First-principles data

Task: estimate the DFT-PBEsol result for K2BiNbO6 (Fm-3m, No. 225).
Answer: volume of the conventional unit cell 538.8 Å³ and number of formula units Z 4

Task: estimate the DFT-HSE06 result for Ag2InGaSe4 (I-4, No. 82).
Answer: volume of the conventional unit cell 426.5 Å³ and number of formula units Z 2

Task: estimate the MACE-MPA-0 (machine-learned potential) result for ferroelectric LiNbO3.
Answer: volume of the conventional unit cell (hexagonal axes) 335.5 Å³ and number of formula units Z 6

Q: What does RPBE give for rock-salt AgF (Fm-3m)?
A: The volume of the conventional unit cell is 137.3 Å³ and the number of formula units Z is 4.

Q: What does DFT-PBE give for V2Pt (P4/nmm, No. 129)?
A: The volume of the conventional unit cell is 90.24 Å³ and the number of atoms in the cell is 6.

Task: estimate the DFT-r2SCAN result for Ho2MgFe3 (R-3m, No. 166).
Answer: volume of the conventional unit cell (hexagonal axes, 18 atoms) 325.1 Å³

Task: estimate the DFT-r2SCAN result for Pd2Pt3Zn (Fddd).
Answer: volume of the conventional unit cell 712.3 Å³ and number of formula units Z 8

Task: estimate the DFT-r2SCAN result for Pb4SSeTe2 (Imm2).
Answer: volume of the conventional unit cell 1019 Å³ and number of atoms in the cell 32